PbSb$_{2}$Te$_{4}$ (I-4m2, tetragonal); PW91; volume of the conventional unit cell 497.1 Å³; number of atoms in the cell 14
B19 MoPt; r2SCAN; volume of the unit cell (4 atoms) 60.84 Å³
Ga$_{3}$Al$_{2}$P$_{2}$Sb$_{3}$ (R3m, rhombohedral); HSE06; unit cell volume (hexagonal axes) 760.2 Å³; number of formula units Z 3
silver tetraiodozincate (I-4, tetragonal); r2SCAN; unit cell volume 502.7 Å³; number of formula units Z 2
Ca$_{3}$MgAl$_{6}$O$_{13}$ (R3m, rhombohedral); r2SCAN; conventional cell volume (hexagonal axes, 69 atoms) 975.7 Å³
TiTaN (Cmmm, orthorhombic); PBE; unit-cell volume (12 atoms) 156.1 Å³
RaHfO$_{3}$ (Pm-3m, cubic); OFR2; unit-cell volume 73.40 Å³; number of formula units Z 1; volume per atom 14.68 Å³
BaLaFeO$_{4}$ (I4mm, tetragonal); MACE-MPA-0 (machine-learned potential); volume of the conventional unit cell (14 atoms) 211.6 Å³
LiHg$_{2}$AlSe$_{4}$ (I-42m, tetragonal); PBEsol; conventional cell volume (Z = 2) 412.6 Å³; volume per atom 25.79 Å³
CsPb$_{2}$NpCl$_{8}$ (P-1, triclinic); r2SCAN+rVV10; unit cell volume 385.7 Å³; number of atoms in the cell 12; volume per atom 32.14 Å³
CaLa$_{3}$Al$_{8}$ (P3m1, trigonal); r2SCAN+SOC; cell volume V 266.2 Å³; number of formula units Z 1
CsNaCoO3 (P21); r2SCAN+rVV10; volume of the conventional unit cell (Z = 2) 200.2 Å³